DFT results

[Tersoff (force field)] hexagonal-diamond Ge [P63/mmc]: volume of the unit cell = 90.51 Å³, number of atoms in the cell = 4
[PBEsol] rhombohedral AlLaO3 [R-3c]: volume of the unit cell (hexagonal axes, 30 atoms) = 324.9 Å³
[LDA] orthorhombic BiCl2CuS [Cmcm]: volume of the unit cell (Z = 4) = 404.7 Å³, volume per atom = 20.23 Å³
[r2SCAN+rVV10] AlCNb2 MAX phase: volume of the unit cell (Z = 2) = 115.8 Å³
[r2SCAN] hexagonal CaGaGe (calcium gallium germanide) [P6_3/mmc]: volume of the unit cell = 265.6 Å³, number of atoms in the cell = 12
[r2SCAN] cubic intermetallic Dy2Ho2Ir3 [I2_13]: volume of the unit cell = 612.4 Å³, number of formula units Z = 4
[r2SCAN] Ag2O3 [Fdd2]: volume of the unit cell (Z = 8) = 500.3 Å³
[r2SCAN] orthorhombic MgGaRhO4 (magnesium gallium rhodium oxide) [Imma]: volume of the unit cell (Z = 4) = 292.3 Å³
[PBEsol] Hf2N2S [P-3m1]: volume of the unit cell = 69.37 Å³, number of atoms in the cell = 5
[r2SCAN] tetragonal Mn6GaGe (manganese gallium germanide) [P4/mmm] (remark: not the ground state; doubtful: it relaxed to a cell whose proportions differ from the given one's by over 8%): volume of the unit cell = 110.8 Å³, number of formula units Z = 1
[r2SCAN] Ca2Pd2Ge3 [Cmcm]: volume of the unit cell (Z = 4) = 549.6 Å³
[HSE06] hexagonal CScTeY [P6_3mc]: volume of the unit cell = 161.3 Å³, number of atoms in the cell = 8
[HSE06] monoclinic Cu2Ga2GeS8Si [C2]: volume of the unit cell = 562.5 Å³, number of formula units Z = 2
[r2SCAN] monoclinic Sr3Mn3W2O12 (strontium manganese tungsten oxide) [C2]: volume of the unit cell = 497.2 Å³, number of atoms in the cell = 40
[r2SCAN] orthorhombic NaPb3PmO5 (sodium lead promethium oxide) [Pmna]: volume of the unit cell (80 atoms) = 1473 Å³
[r2SCAN+rVV10] rhombohedral SrPd4O8 (strontium palladium oxide) [R-3m]: volume of the unit cell (hexagonal axes) = 578.0 Å³, number of formula units Z = 3
[r2SCAN] rhombohedral potassium bifluoride (KHF2) [R-3m]: volume of the unit cell (hexagonal axes) = 204.2 Å³, number of formula units Z = 3, volume per atom = 17.01 Å³
[r2SCAN+U] monoclinic K2MnPdCl6 (potassium manganese palladium chloride) [P2_1/c]: volume of the unit cell = 491.6 Å³, number of atoms in the cell = 20
[SevenNet-0 (machine-learned potential)] orthorhombic MoCr2Ge6 (molybdenum chromium germanide) [C222]: volume of the unit cell = 270.6 Å³, number of formula units Z = 2
[PBE+D3(BJ)] cubic Al4P3Sb [P-43m]: volume of the unit cell = 178.4 Å³, number of formula units Z = 1, volume per atom = 22.30 Å³
[MACE-MPA-0 (machine-learned potential)] rhombohedral AuGaTe2 (gold gallium telluride) [R3m]: volume of the unit cell (hexagonal axes) = 384.5 Å³, number of formula units Z = 3
[r2SCAN+rVV10] triclinic F20Pb7Sb2 [P-1]: volume of the unit cell (Z = 1) = 474.4 Å³
[rVV10] Sn2HfTe6 [C2/m]: volume of the unit cell (18 atoms) = 589.7 Å³, volume per atom = 32.76 Å³
[r2SCAN] monoclinic dicalcium silicate (Ca2SiO4) [P2_1/c]: volume of the unit cell = 691.0 Å³, number of atoms in the cell = 56, volume per atom = 12.34 Å³
[PBEsol] monoclinic intermetallic MgPd2Zn5 [C2/m]: volume of the unit cell = 236.1 Å³, number of formula units Z = 2
[r2SCAN] tetragonal Ba2Zn3Se5 (barium zinc selenide) [I-4m2]: volume of the unit cell = 520.4 Å³, number of formula units Z = 2, volume per atom = 26.02 Å³
[r2SCAN] triclinic AlCrVO7 (aluminum chromium vanadium oxide) [P1]: volume of the unit cell (10 atoms) = 124.4 Å³, volume per atom = 12.44 Å³
[r2SCAN] monoclinic HgZn2Sb3 (mercury zinc antimonide) [P2_1/c]: volume of the unit cell = 656.9 Å³, number of atoms in the cell = 24
[r2SCAN] orthorhombic intermetallic Ta6V5Ru [Immm]: volume of the unit cell (Z = 2) = 379.2 Å³, volume per atom = 15.80 Å³
[SG4] orthorhombic Ag2Ba2Sc2SeTe5 [Amm2]: volume of the unit cell = 674.6 Å³, number of formula units Z = 2
[LDA] zinc-blende gallium antimonide: volume of the unit cell (8 atoms) = 220.8 Å³, volume per atom = 27.60 Å³
[optB88-vdW] monoclinic Ca3Cd2Se4Te [Cm]: volume of the unit cell = 534.7 Å³, number of atoms in the cell = 20